First-principles data

When As₂MoP₂W (#8) is calculated with DFT-PBEsol, the cell volume V is 187.2 Å³ and the number of formula units Z is 2. When AgAu₄In (#12) is calculated with DFT-r2SCAN, the volume of the unit cell is 216.9 Å³, the number of atoms in the cell is 12 and the volume per atom is 18.08 Å³. When δ-niobium mononitride is calculated with DFT-r2SCAN, the unit-cell volume (8 atoms) is 85.84 Å³. We ran DFT-r2SCAN on Hf₇N₁₂Sc₄ (#12) and found that its cell volume is 547.4 Å³ and its number of formula units Z is 2. When SnSiGe2 (Pm) is calculated with GFN1-xTB (tight binding), the conventional cell volume is 204.6 Å³ and the number of formula units Z is 2. When Al₂InIr₄Sn₃ (#6) is calculated with DFT-HSE06, the unit cell volume is 180.0 Å³, the number of atoms in the cell is 10 and the volume per atom is 18.00 Å³. When AsK₃S₁₁Ta₂ (#9) is calculated with revTPSS, the cell volume V (Z = 4) is 1747 Å³. We ran DFT-PBEsol on K₂Li₂Se₄Ti (#12) and found that its unit-cell volume (Z = 2) is 404.9 Å³. We ran DFT-HSE06 on W2C3 (Cmcm) and found that its volume of the unit cell is 188.5 Å³ and its number of atoms in the cell is 20. We ran r²SCAN+D4 on silicon(IV) sulfide (#140) and found that its conventional cell volume (Z = 4) is 315.6 Å³. When Cd3STe2 (P3m1) is calculated with Stillinger-Weber (force field), the volume of the conventional unit cell (6 atoms) is 184.3 Å³ and the volume per atom is 30.72 Å³. We ran MACE-MPA-0 (machine-learned potential) on O₆Si₂Ti (#5) and found that its unit cell volume is 274.0 Å³, its number of atoms in the cell is 18 and its volume per atom is 15.22 Å³. When IrMoTi₂ (#225) is calculated with DFT-PBEsol, the volume of the conventional unit cell (Z = 4) is 235.3 Å³. When Hg₃MgS₂Se₂ (#160) is calculated with DFT-r2SCAN, the conventional cell volume (hexagonal axes, 24 atoms) is 519.5 Å³. We ran DFT-r2SCAN on OSiY (#166) and found that its conventional cell volume (hexagonal axes, 18 atoms) is 309.9 Å³. We ran DFT-r2SCAN on H₂Sr₂Te (#12) and found that its cell volume is 227.0 Å³, its number of formula units Z is 2 and its volume per atom is 22.70 Å³. When As₂CaMn₂ (#129) is calculated with DFT-r2SCAN (remark: not the ground state), the unit-cell volume (Z = 2) is 206.8 Å³ and the volume per atom is 20.68 Å³. We ran DFT-PBEsol on InAl3GaSb5 (Cm) and found that its unit cell volume is 602.9 Å³ and its number of formula units Z is 2. When MnRu3 (Pmmn) is calculated with DFT-PBEsol, the cell volume is 101.1 Å³ and the number of formula units Z is 2. When Be₃Te₄Zn (#121) is calculated with DFT-r2SCAN, the volume of the conventional unit cell (16 atoms) is 384.3 Å³. We ran GFN1-xTB (tight binding) on Se₈VW₃ (#25) and found that its cell volume is 215.9 Å³ and its number of formula units Z is 1. We ran DFT-r2SCAN on sodium aluminum carbonate hydroxide (#74) and found that its unit cell volume is 389.6 Å³, its number of atoms in the cell is 40 and its volume per atom is 9.740 Å³. When C₃Hf₄N (#221) is calculated with DFT-PBE, the unit cell volume (8 atoms) is 98.55 Å³ and the volume per atom is 12.32 Å³. When zirconium monoarsenide (#216) is calculated with DFT-PBEsol, the volume of the unit cell (8 atoms) is 215.2 Å³ and the volume per atom is 26.90 Å³. We ran DFT-r2SCAN on AlCOY (#186) and found that its conventional cell volume is 107.0 Å³ and its number of atoms in the cell is 8. When AgMnSbO4F2 (P21/c) is calculated with r²SCAN+U, the conventional cell volume (Z = 4) is 438.8 Å³. When Heusler MnCo2Sb (Fm-3m) is calculated with MACE-MPA-0 (machine-learned potential), the volume of the conventional unit cell is 215.3 Å³ and the number of atoms in the cell is 16. When MnO₁₃Te₆ (#148) is calculated with r²SCAN+U, the cell volume (hexagonal axes) is 1777 Å³, the number of atoms in the cell is 120 and the volume per atom is 14.81 Å³. We ran DFT-r2SCAN on Mn2FeGe3 (Cmmm) and found that its unit cell volume is 178.3 Å³, its number of formula units Z is 2 and its volume per atom is 14.86 Å³. We ran DFT-r2SCAN on Al₂CoY (#63) and found that its unit cell volume is 282.4 Å³, its number of formula units Z is 4 and its volume per atom is 17.65 Å³. We ran DFT-PBEsol on CoMn (#123) and found that its conventional cell volume is 20.90 Å³ and its number of formula units Z is 1. We ran HISS on AlAs₅Ga₂Tl₂ (#119) and found that its volume of the conventional unit cell (Z = 2) is 501.6 Å³.